Simulation summary

tetragonal C5H12Te4 (I-4, no. 82) was studied in rVV10, where its cell volume V (Z = 2) equals 601.0 Å³ and its volume per atom equals 14.31 Å³.
monoclinic WNbO5Cl (Pm, no. 6) was studied in r2SCAN+rVV10, where its unit cell volume (8 atoms) equals 125.3 Å³.
Within r2SCAN+rVV10, Ti2TaCu2 (I4/mmm) is found to have a unit cell volume (10 atoms) of 147.9 Å³.
Within r²SCAN, tetragonal Cu2Sc2Ba3O5S2 (I4/mmm, no. 139) is found to have a volume of the unit cell of 467.3 Å³ and a number of atoms in the cell of 28.
TlPd2Se3 (P-3m1) was studied in r2SCAN+rVV10, where its unit-cell volume equals 270.2 Å³, its number of atoms in the cell equals 12 and its volume per atom equals 22.52 Å³.
orthorhombic Sn3Ni (Cmce, no. 64) was studied in r²SCAN, where its unit-cell volume (Z = 8) equals 681.3 Å³.
cubic aluminum vanadate (F-43m, no. 216) was studied in LAK, where its volume of the conventional unit cell equals 511.1 Å³ and its number of formula units Z equals 4.
orthorhombic In3AgNi2 (Cmmm, no. 65) was studied in MACE-MPA-0 (machine-learned potential), where its cell volume (Z = 2) equals 233.0 Å³.
Within r²SCAN, ilmenite-type magnesium metasilicate is found to have a cell volume V (hexagonal axes) of 262.8 Å³ and a number of atoms in the cell of 30.
tetragonal diplatinum silicide was studied in PBE, where its unit cell volume equals 94.80 Å³ and its number of formula units Z equals 2.
tetragonal Au3Zr2 (P4/nmm, no. 129) was studied in HSE12s, where its unit cell volume equals 191.4 Å³ and its number of formula units Z equals 2.
Within MACE-MPA-0 (machine-learned potential), orthorhombic Pd3Ir2 (Immm, no. 71) is found to have a volume of the unit cell (Z = 2) of 148.0 Å³.